Crystal & Symmetry & System & lab value & Functional & Remark & Result \\
\hline
Mg2Rh3Zn & Cmmm & - & - & r2SCAN & - & elastic constant (C44) 90.9 GPa; elastic constant (C55) 87.7 GPa; elastic constant (C66) 52.3 GPa \\
Cs5OBrCl2 & Immm & - & - & r2SCAN+rVV10 & - & energy above hull 62 meV/atom; cohesive energy 3.06 eV/atom; density 3.80 g/cm³ \\
Ca7Pt2Ag2 & Imm2 & - & - & r2SCAN & - & permittivity at 633 nm (ε1) -11; permittivity at 633 nm (ε2) 8.1 \\
YRh6Ge4 & P-6m2 & - & - & SevenNet-0 (machine-learned potential) & - & elastic constant C44 49.27 GPa; Poisson's ratio (Hill average) 0.394; longitudinal speed of sound in a polycrystal 4.888 km/s; transverse speed of sound in a polycrystal 2.041 km/s; elastic Debye temperature 273.8 K \\
ZnHgTe2 & P3m1 & - & - & r2SCAN & doubtful & lattice thermal conductivity along the c axis at 300 K 1.427 W/(m K) \\
Tb5Pd2Bi & I4/mcm & (001) surface & - & r2SCAN & - & adsorption energy of whole H2S in r2SCAN -0.83 eV \\
MnCr2Se2S2 & F-43m & temperature: 300 K & - & r2SCAN & - & frequency below which heat is carried (50%) 44 cm-1; frequency below which heat is carried (90%) 101 cm-1 \\
Na7Li & P4/mmm & - & - & r2SCAN & - & shear modulus 3 GPa; Young's modulus 8 GPa \\
LaRuSi & P4/nmm & ruthenium–silicon anti-site defect pair, charge: 0 & - & r2SCAN & - & energy to exchange two nearby atoms 3.68 eV \\
Au5BiS4 & P-1 & - & - & OFR2 & - & density of states within about 0.2 eV of the Fermi level 0.039 states/eV per atom \\
FePt5P & P4/mmm & - & - & r2SCAN & - & shear modulus 80.5 GPa; Young's modulus 217 GPa; Poisson ratio 0.35; density 16.9 g/cm³; hydrostatic bulk modulus 241 GPa; universal anisotropy index 0.54 \\
CaAu2Sn2 & C2/m & - & - & r2SCAN & - & shear modulus 19.2 GPa; Young's modulus 52.9 GPa; Poisson ratio 0.38; density 9.12 g/cm³; hydrostatic bulk modulus 69.8 GPa; universal anisotropy index 1.4 \\
PbO2 & P4/nmm & - & PbO2 (P42/mnm): cohesive energy = 3.34 eV per atom (heats of formation); PbO2 (tetragonal, P42/mnm): density = 9.37 g/cm³ & r2SCAN & - & density 7.35 g/cm³; energy above competing phases 492 meV/atom; cohesive energy 3.30 eV/atom \\
Fr2RbBr3 & P-3m1 & - & - & r2SCAN+rVV10 & - & volume 46 Å³ per atom \\
Cs2PoO3 & P321 & - & - & r2SCAN+rVV10 shifted to the HSE06 gap & - & refractive index at long wavelengths 1.82; electronic permittivity 3.30; refractive index at 589 nm 1.86; birefringence at long wavelengths 0.084; birefringence at 589 nm 0.096; Abbe number 27 \\
Hf5ZrC6 & C2/m & - & - & r2SCAN & - & shear modulus 191 GPa; Young's modulus 453 GPa \\
amorphous Si77Y13Mg5Ta5 oxynitride with 17% N & - & - & - & HSE06 & a learned potential made the glass & computed gap with tail states 4.267 eV \\
SmPd5Zn2 & I4/mmm & - & - & r2SCAN & 4f moments left out & net magnetic moment 0.0 μB per atom \\
Cu2AuGa & Pmmn & (010) face, outermost layer half a layer of AuGa, subsurface 2 Cu & - & r2SCAN & - & surface energy 1.1 J/m² \\
Ti4Zn2In3 & C2/m & - & - & r2SCAN & - & field gradient Vzz (Zn) -6.33 ×10²¹ V/m²; field gradient's asymmetry (Zn) 0.60; quadrupole coupling size (Zn) 18.7 MHz; highest NQR line (Zn) 5.28 MHz \\
ScNbO4 & C2/m & temperature: 300 K & - & r2SCAN & - & lattice thermal conductivity (a) 7.6 W/(m K); lattice thermal conductivity (b) 14 W/(m K); lattice thermal conductivity (c) 6.6 W/(m K) \\
MgAu4Zn3 & P4/mmm & - & - & r2SCAN & - & wavelength (dip in reflectance) 560 nm; reflectance (dip in reflectance) 70 % \\
RbHgTe & Imm2 & - & - & r2SCAN+rVV10 & - & states at the Fermi level per eV per atom of its element (Hg 5d) 0.001; states at the Fermi level per eV per atom of its element (Te 5s) 0.001; states at the Fermi level per eV per atom of its element (Te 5p) 0.034 \\
Cu2NiO4 & C2/c & - & - & r2SCAN+U and HSE06 & - & strongest infrared line 674 cm-1; strongest infrared line's intensity 522 km/mol; total infrared intensity 2314 km/mol; highest polar longitudinal frequency 711 cm-1 \\
CdH12TeO9 & R3 & - & - & PBEsol & - & formation energy -1.1 eV per atom \\
Sr2Co2O5 & Pm & - & - & r2SCAN+U & - & states at the Fermi level 0.070 per eV per atom \\
La2Al2Ge2C & C2/m & - & - & r2SCAN & - & field gradient Vzz (C) 0.22 ×10²¹ V/m²; field gradient's asymmetry (C) 0.01 \\
Sr2Ca2Zn3 & R-3m & (0001) surface, 8.8 Å film & - & HSE12 & doubtful: it includes the strain energy of another functional's geometry & surface energy 0.3 J/m² \\
Ti3AlC & Cmcm & - & - & r2SCAN & - & elastic constant (C44) 108 GPa; elastic constant (C55) 111 GPa; elastic constant (C66) 123 GPa \\
ScCoAl2 & Pnma & - & - & r2SCAN & - & states at the Fermi level per eV per atom of its element (Sc 3d) 0.37; states at the Fermi level per eV per atom of its element (Co 3d) 0.48; states at the Fermi level per eV per atom of its element (Al 3p) 0.16 \\
SnGeO4 & I4_1md & temperature: 300 K & - & r2SCAN & - & cubic forces at classical thermal displacements percent of harmonic 12; four phonon percent of heat carrying phonons scattering 5; tunnelling percent of conductivity 3 \\
NaBiHg4Se3 & P-43m & - & - & r2SCAN+rVV10 & - & volume 30 Å³ per atom \\